Crystal, Symmetry, System, Functional, Remark, Result
RbPtO₆Br, P312, -, r2SCAN meta-GGA, -, lowest optical phonon at the zone centre (negative if imaginary) 67.48 cm⁻¹; mean electronic relative permittivity 4.572; long-wavelength refractive index (mean over directions) 2.138
Ba2SnOF6, Cc, -, r2SCAN meta-GGA, -, powder d 0.30 pm/V; largest d with pump and harmonic polarised alike 0.48 pm/V; Miller ratio 0.087 pm/V
AgPS3, C2/m, -, r²SCAN + spin-orbit coupling, -, "undoped conductivity over relaxation time (best conducting, 900 K) 0.0011 ×10¹⁸ per Ω m s; undoped conductivity over relaxation time (second, 900 K) 0.00064 ×10¹⁸ per Ω m s; undoped conductivity over relaxation time (third, 900 K) 0.00061 ×10¹⁸ per Ω m s"
YIrGe, P6̄2m, -, r2SCAN meta-GGA, -, calculated band gap with spin-orbit coupling 0.00 eV
SmCuS₂, P2₁/c, calculated at 300 K, r2SCAN meta-GGA, -, lattice thermal conductivity (a) 1.6 W/(m K); lattice thermal conductivity (b) 2.0 W/(m K); lattice thermal conductivity (c) 1.7 W/(m K)
cubic Na₃PSe₄, I4̄3m, electrons, r²SCAN + spin-orbit coupling, -, Seebeck coefficient at 300 K (doping 1e+18 per cm³) -415 μV/K; Seebeck coefficient at 300 K (doping 1e+19 per cm³) -223 μV/K; Seebeck coefficient at 300 K (doping 1e+20 per cm³) -74 μV/K
BaMgP2O7, P21/c, -, r2SCAN meta-GGA, -, energy above hull 0.0 meV/atom; cohesive energy 5.67 eV/atom; density 3.73 g/cm³
Zn₂ZrO₄, Pbam, -, DFT (PBEsol), -, hole mass (harmonic mean over directions) 1.495 m_e; shear modulus (Hill average) 58.34 GPa; Young's modulus (Hill average) 156.7 GPa; Poisson's ratio (Hill average) 0.343; longitudinal speed of sound in a polycrystal 6.497 km/s
YB₃O₆, Ibam, "dysprosium on the yttrium site (Dy_Y), growth conditions giving the lowest defect formation energy", r²SCAN with HSE06 band edges, -, formation energy with Fermi level in mid gap 0.31 eV
Os2HfSn, Fm-3m, -, r²SCAN+rVV10, -, density 16.99 g/cm³; cohesive energy 7.18 eV/atom
post-perovskite NaMgF₃, -, holes, r²SCAN + spin-orbit coupling, "The holes are so heavy that they may hop rather than move in bands, which the calculation assumes", highest power factor over relaxation time (300 K) 27 ×10¹⁰ W/(m K² s); highest power factor over relaxation time (600 K) 33 ×10¹⁰ W/(m K² s); highest power factor over relaxation time (900 K) 32 ×10¹⁰ W/(m K² s)
Zr₃AlN, Cmcm, -, r2SCAN meta-GGA, -, density of states within about 0.4 eV of the Fermi level 0.550 states/eV per atom
Ir₂Te₃, Pbcn, -, r2SCAN meta-GGA, -, shear modulus 72 GPa; Young's modulus 184 GPa
AuV₂O₆, P1̄, -, r²SCAN+U, -, calculated least direct gap 0.68 eV; calculated band gap with spin-orbit coupling 0.55 eV
NdAuTe, P4/nmm, -, r²SCAN+rVV10, -, volume 27.3 Å³ per atom
LaRuPO, P4/nmm, -, r2SCAN meta-GGA, -, "electrons per atom (filled shells, La 5d) 1.4; band centre from the Fermi level (filled shells, La 5d) -4.04 eV; electrons per atom (filled shells, La 4f) 0.2; band centre from the Fermi level (filled shells, La 4f) -3.19 eV; electrons per atom (filled shells, Ru 4d) 7.5; band centre from the Fermi level (filled shells, Ru 4d) -2.71 eV"